Calculated properties

DFT (PBEsol) gives Mg₂Hg₂Te₃Se in Fmm2 a volume of the conventional unit cell of 1032 Å³ and a number of formula units Z of 4.
SevenNet-l3i5 (machine-learned potential) predicts that Sr2NiCuSb2 in P-6m2 has a volume of the conventional unit cell of 155.1 Å³ and a number of formula units Z of 1.
DFT (PBEsol) gives CaSrTi2O6 in Fm-3m a volume of the conventional unit cell of 463.0 Å³ and a number of formula units Z of 4.
r²SCAN+rVV10 gives B20 RuGe a volume of the conventional unit cell (8 atoms) of 114.1 Å³.
PET-OMat-S+D3(BJ) (machine-learned potential) predicts that ordered Zn₀.₂₅Cd₀.₇₅S in P4̄3m has a volume of the conventional unit cell (8 atoms) of 189.1 Å³.
r²SCAN+rVV10 gives Ba₃Ge₂P₄ in P2₁/c a volume of the conventional unit cell of 1020 Å³, a number of atoms in the cell of 36 and a volume per atom of 28.32 Å³.
r²SCAN+rVV10 gives Hf₂Te₅ in P3̄m1 a volume of the conventional unit cell of 657.7 Å³, a number of atoms in the cell of 21 and a volume per atom of 31.32 Å³.
MACE-MPA-0+D3(BJ) (machine-learned potential) predicts that Ga₆SbAs₅ in P3m1 has a volume of the conventional unit cell (12 atoms) of 286.0 Å³.
PET-OMAD-S (machine-learned potential) gives CaMg₁₄Ta in P6̄m2 a volume of the conventional unit cell (Z = 1) of 359.2 Å³ and a volume per atom of 22.45 Å³.
r²SCAN+D3(BJ) predicts that La₂InSbTe₆ in Cm has a volume of the conventional unit cell (20 atoms) of 738.6 Å³.
HISS gives HfTa₅N₆ in P6̄m2 a volume of the conventional unit cell of 126.6 Å³ and a number of atoms in the cell of 12.
r2SCAN meta-GGA gives RbAuUNTe in P4/nmm a volume of the conventional unit cell (10 atoms) of 256.9 Å³.